Computed values

## rhombohedral Ga₄Al₃N₇ (R3m, no. 160)
PBEsol results
frequency of the lowest Γ-point optical mode (negative values denote imaginary frequencies): 85.13 1/cm

## Mg4SnSSe4 (R3m)
PBEsol results
frequency of the lowest Γ-point optical mode (negative values denote imaginary frequencies): 52.59 1/cm